Computed values

orthorhombic FeO₂ in Ima2, #46 | r2SCAN+U | cell volume 225.7 Å³ | number of formula units Z 4 | volume per atom 18.81 Å³
orthorhombic BaAlH₅ in Pna2₁, #33 | r2SCAN | unit cell volume (Z = 4) 328.2 Å³
hexagonal RuZrN₂ in P-6m2, #187 | PBEsol | unit-cell volume 42.94 Å³ | number of formula units Z 1
tetragonal Ba₇GaBi₂O₂ in I4/mmm, #139 | PBEsol | conventional cell volume 806.8 Å³ | number of formula units Z 2
monoclinic Sr₂Y₃Te₆ in C2/m, #12 | r2SCAN+rVV10 | unit cell volume 762.7 Å³ | number of atoms in the cell 22
orthorhombic InSe in Pnnm, #58 | PBEsol | unit cell volume 203.8 Å³ | number of formula units Z 4
hcp Ru in P63/mmc | r2SCAN | conventional cell volume (2 atoms) 26.98 Å³ | volume per atom 13.49 Å³
SrLa2Se2F4 in I4/mmm | PBEsol | volume of the conventional unit cell (Z = 2) 334.4 Å³ | volume per atom 18.58 Å³
orthorhombic Sc₃GeSe₂ in Immm, #71 | PET-OMAD-S (machine-learned potential) | cell volume V 239.2 Å³ | number of atoms in the cell 12
fcc Cs | vdW-DF2 | unit cell volume 433.7 Å³ | number of atoms in the cell 4
tetragonal V₃Ta₂NbC₆ in P4mm, #99 | HSE06 | volume of the conventional unit cell (12 atoms) 120.3 Å³ | volume per atom 10.03 Å³
hexagonal ordered Ti₃In₀.₅Ga₀.₅ in P-6m2, #187 | HSE06 | unit cell volume (8 atoms) 136.1 Å³